DFT results

Rb2YNp3O12 [P-1], Np-237 Mossbauer data by DFT-r2SCAN -> site-averaged isomer shift δIS (rel. to NpAl2) -67 mm/s